DFT results

Pb4Fe2RuIrSr2 (space group C222, #21); DFT (LDA); magnetic moment 0.43 μ_B/atom
TaOsMg2K4O6F6 (space group I4/mmm, #139); r2SCAN+U+rVV10; magnetic moment 0.00 μ_B/atom
Al2BiAs (space group I-42d); HSE06+D3; magnetic moment 0.00 μ_B/atom
ReNb2ZrS8 (space group P3m1, #156); PBEsol+SOC; magnetic moment 0.00 μ_B/atom
Fe4O5 (space group Cmcm, #63); HSE12s (remark: not the ground state); magnetic moment 2.00 μ_B/atom
VSeS (space group R-3m); r2SCAN+rVV10; magnetic moment 0.35 μ_B/atom
MgSr8 (space group I4/mmm, #139); DFT (r2SCAN); magnetic moment 0.00 μ_B/atom
Ni3Pt2Co2 (space group R3m, #160); DFT (r2SCAN); magnetic moment 0.93 μ_B/atom
carlfriesite (CaTe3O8); DFT (r2SCAN); magnetic moment 0.00 μ_B/atom
Mn3Sr2As2O2 (space group I4/mmm, #139); DFT (r2SCAN); magnetic moment 0.00 μ_B/atom
BiFe2Nb2Sb (space group Pm, #6); DFT (r2SCAN); magnetic moment 0.00 μ_B/atom
MnLiCsTe2 (space group I-4m2, #119), ε_biax = +1.6% in the (001) plane; MS-B86bl (remark: not the ground state); magnetic moment 1.00 μ_B/atom
NiCu3O5 (space group P63/mmc, #194); r2SCAN+U; magnetic moment 0.07 μ_B/atom
MnLaAs2 (space group I4/mmm, #139); DFT (r2SCAN); magnetic moment 0.00 μ_B/atom
Cs3Sb2I9 (space group P-3m1, #164); HSEsol; magnetic moment 0.00 μ_B/atom
Co2Y2O7 (space group R-3, #148); r2SCAN+U; magnetic moment 0.00 μ_B/atom
Ag5CsTe3 (space group P42/mnm, #136); HSEsol; magnetic moment 0.00 μ_B/atom
MoVBiO7 (space group P-1, #2); r2SCAN+rVV10; magnetic moment 0.00 μ_B/atom
Pt4Ni4Co3 (space group Immm, #71); DFT (r2SCAN); magnetic moment 0.97 μ_B/atom
MnFe2Sb (space group Fm-3m, #225); DFT (r2SCAN); magnetic moment 0.00 μ_B/atom
Au9Nb2Ti (space group P-3m1, #164); DFT (r2SCAN) (remark: doubtful: two programs disagree under PBEsol); magnetic moment 0.63 μ_B/atom
TiCuGe (space group Pnma); DFT (r2SCAN); magnetic moment 0.00 μ_B/atom
LuNaO2 (space group R-3m, #166); DFT (r2SCAN); magnetic moment 0.00 μ_B/atom
PdNiLa2O6 (space group C2/m, #12); r2SCAN+U; magnetic moment 0.00 μ_B/atom
CrCdTlCl6 (space group P312, #149); rSCAN; magnetic moment 0.33 μ_B/atom
AcCrP2O8 (space group P-3, #147); r2SCAN+U; magnetic moment 0.25 μ_B/atom
Al5Co6Cr (space group Cmmm, #65); DFT (r2SCAN); magnetic moment 0.00 μ_B/atom
V2Mn21C6 (space group P1); DFT (r2SCAN); magnetic moment 0.18 μ_B/atom
CaCs2H4 (space group I4/mmm, #139); DFT (r2SCAN); magnetic moment 0.00 μ_B/atom
FeHf3N (space group Cmcm, #63); DFT (r2SCAN); magnetic moment 0.00 μ_B/atom
Rh3Te8 (space group P21/c, #14); DFT (r2SCAN); magnetic moment 0.00 μ_B/atom
Cu2MgSi2 (space group I4/mmm, #139); DFT (PBEsol); magnetic moment 0.00 μ_B/atom